Formula	Symmetry	System	Theory	Remark	Result
Li2Ba2BiAs	P-6m2	-	PBEsol	-	volume 29 Å^3/atom
YMg4In2	P4_2/mnm	-	r2SCAN	-	electronic DOS at the Fermi energy 0.47 per eV per atom
antimony trioxide (100) with an iridium(001) overlayer	-	-	r2SCAN+rVV10	this method failed a lab check: a work of adhesion's change between two substrates	work of separation 1.22 J/m²; work of adhesion Wad (at most 2γ_metal) 1.22 J/m²; Young contact angle θY 131 deg
La2ScAu4Al3	P-4m2	-	r2SCAN	-	formation energy from the elements -0.8 eV per atom
AgZn3	P63/mmc	-	r2SCAN	-	ratio of absorption cross-section to particle volume for a small sphere suspended in water at wavelengths of 400 to 700 nm 9.1 μm²/μm³; ratio of absorption cross-section to particle volume for a small sphere suspended in water at wavelengths of 700 to 1350 nm 4.6 μm²/μm³
RbAgCuVTe4	Ama2	-	r2SCAN	-	bulk elastic modulus 18 GPa
Na5At4Cl	I4/mmm	-	r2SCAN+rVV10	-	E_hull 39 meV per atom; ρ 4.93 g cm⁻³; formation energy per atom including spin-orbit coupling -1.305 eV per atom
Ti2Bi	I4/mmm	+1% biaxial strain in the (100) plane	PET-OMat-S (machine-learned potential)	without LO-TO splitting	highest phonon wavenumber at q = 0 (without LO–TO splitting) 250 cm^-1
La2NiAuC	P4/mmm	-	r2SCAN	-	spectral position of the reflectivity minimum 690 nm; reflectivity at the dip wavelength 49 %
IrNiCu4	P4/mmm	-	SevenNet-l3i5 (machine-learned potential)	-	second-order elastic constant C44 84.78 GPa; VRH Poisson's ratio 0.363; vL (polycrystal) 4.673 km s⁻¹; S-wave velocity of the polycrystalline material 2.164 km s⁻¹; elastic-constant Debye temperature TD 315.0 K
LuAg2ScO4	P-3m1	-	r2SCAN	-	mh (∥ ab) 1.5 m0; hole effective mass along [001] 6.0 m0
NiAlSc (Sc content 26.7%)	Pm-3m	disordered solid solution	r2SCAN	-	formation energy from the elements -0.6 eV per atom